{"formula": "Ac5Pd2O12", "sg": "C2/m", "case": "temperature: 300", "xc": "Boltzmann equation in PET-OMat, on a structure that the potential relaxed and DFT didn't", "remark": "without scattering by electrons or spins", "lattice thermal conductivity κ_b at 300 K from BTE calculations with an ML potential [W m-1 K-1]": 8.55, "phonon thermal conductivity along the c axis at 300 K from the BTE with an ML potential [W m-1 K-1]": 4.19}